Calculated properties

## Zn3Al2Te6 [R3]
r²SCAN+rVV10 results
bulk modulus K: 39 GPa

## Fd-3m ZrW2(110) on F-43m ZnSe(110)
r²SCAN+rVV10 results
remark: this method failed a lab check: work of separation
ideal work of separation (W_sep): 2.71 J m⁻²

## C12H6Br2Cu2FeN8 [C2/c]
r²SCAN+rVV10 results
DOS effective mass m_d* of the conduction band: 3.7 m0
effective density of states for electrons at T = 300 K: 1.8e+20 cm⁻³
gap to the next-higher conduction band: 0.00 eV
m_h*: 3.7 m0
hole DOS effective mass: 4.9 m0
VB effective density of states at 300 K: 2.7e+20 cm⁻³

## CaAu2GaAl [I-4m2]
r2SCAN results
real relative permittivity (n² − k²) at 633 nm: -13
absorptive part ε_2 of the complex permittivity for 633 nm light: 14

## WMnFe [R-3m]
r2SCAN results
enthalpy of formation: 0.1 eV per atom

## Ca2LaNi6Zn9 [P6/mmm]
r2SCAN results
EFG tensor eigenvalue V_zz for Ca: -0.90 ×10²¹ V/m²
electric field gradient asymmetry η at the calcium nucleus: 0.00
magnitude of the Ca quadrupole coupling constant: 0.889 MHz
highest nuclear quadrupole resonance frequency of calcium: 0.191 MHz
EFG tensor eigenvalue V_zz for La: 2.07 ×10²¹ V/m²
electric field gradient asymmetry η at the lanthanum nucleus: 0.00

## GaAs/AlGaAs (Al content 12.5%) heterojunction on GaAs(001)
HSE06+SOC results
CBO (Al0.125Ga0.875As − GaAs): 0.061 eV
VBO (GaAs − Al0.125Ga0.875As): 0.073 eV
calculated energy gap of GaAs: 1.304 eV
calculated energy gap of Al0.125Ga0.875As: 1.439 eV

## Na3Tm3ZrS8 [R-3m]
r²SCAN shifted to the HSE06 gap results
n_∞: 2.29
high-frequency dielectric constant: 5.22
n at 589 nm: 2.43
Δn (long-wavelength limit): 0.171
birefringence Δn at 589 nm: 0.227
Abbe's number: 11

## Na6(PO4)2·H2O [C2/c]
r²SCAN shifted to the HSE06 gap results
n_∞: 1.52
high-frequency dielectric constant: 2.31
n at 589 nm: 1.53
Δn (long-wavelength limit): 0.020
birefringence Δn at 589 nm: 0.020
Abbe's number: 75
experimental value: Na6(PO4)2(H2O)1 (phase not stated): refractive index 1.499 (at 589 nm, in the basal plane)

## Hf2Pd3Zn [P4mm]
r2SCAN results
V/N: 17 Å³ per atom

## RuCu7 [Fm-3m]
PET-OMat-S (machine-learned potential) results
softest optical mode frequency at q = 0 (negative if unstable): 97.31 cm-1

## InAsS3 [Cmc21], free holes
HSE06+SOC results
300 K Seebeck coefficient when doped to 1e+18 carriers per cubic centimeter: 570 uV/K
300 K Seebeck coefficient when doped to 1e+19 carriers per cubic centimeter: 373 uV/K
300 K Seebeck coefficient when doped to 1e+20 carriers per cubic centimeter: 186 uV/K
300 K Seebeck coefficient when doped to 1e+21 carriers per cubic centimeter: 62 uV/K